compound, space group, functional, volume of the unit cell [Å³], number of atoms in the cell
cubic Ti₆PdPb, "Pm3̄, cubic", LDA, 128.7, 8